WB2 [R-3m] by DFT-r2SCAN => unit-cell volume (hexagonal axes, Z = 6) 164.7 Å³
Na2RhH5 [Pnma] by DFT-r2SCAN => unit-cell volume 323.5 Å³, number of atoms in the cell 32
GdV2Fe10 [Immm] by PBE+U => unit-cell volume 337.5 Å³, number of atoms in the cell 26
TaW2S4Se2 [Cm] by rev-vdW-DF2 => unit-cell volume (18 atoms) 345.5 Å³
HfPtGe2 [Pmn2_1] by DFT-r2SCAN => unit-cell volume 142.6 Å³, number of formula units Z 2
Pt [Fm-3m] by DFT-r2SCAN => unit-cell volume 61.32 Å³, number of atoms in the cell 4, volume per atom 15.33 Å³
Mg2Sb3As [C2] by OFR2 => unit-cell volume 340.4 Å³, number of atoms in the cell 12, volume per atom 28.37 Å³
HfCuSi2 [P4/nmm] by r²SCAN+SOC => unit-cell volume 120.3 Å³, number of formula units Z 2, volume per atom 15.03 Å³